First-principles data

Formula, Space group, Method, Remark, Result
Y3ZnIn2, "P4/mmm, no. 123", SG4, -, conventional cell volume 146.0 Å³; number of formula units Z 1
InGaSe2, "P4/mmm, no. 123", GGA-PBEsol, -, conventional cell volume 89.87 Å³; number of formula units Z 1
Mo2CoB2, Immm, r²SCAN, -, conventional cell volume 101.3 Å³; number of formula units Z 2
CuZn2P2O8, "P-1, no. 2", r²SCAN, -, conventional cell volume 143.7 Å³; number of formula units Z 1
Mn4As3, C2/m, PET-OMat-S (machine-learned potential), not the ground state, conventional cell volume 421.6 Å³; number of formula units Z 4; volume per atom 15.06 Å³
RbKS, "Pnma, no. 62", GGA-PBEsol, -, conventional cell volume 378.4 Å³; number of formula units Z 4; volume per atom 31.53 Å³
Zr3CTe, "Cmcm, no. 63", r²SCAN, -, conventional cell volume 377.2 Å³; number of formula units Z 4
CuAu-ordered InGaSb2, "P-4m2, no. 115", r2SCAN+rVV10, -, conventional cell volume 125.9 Å³; number of atoms in the cell 4